Computed values

[r²SCAN] rhombohedral Gd2Fe17C3 [R-3m]: cell volume V (hexagonal axes) = 829.6 Å³, number of formula units Z = 3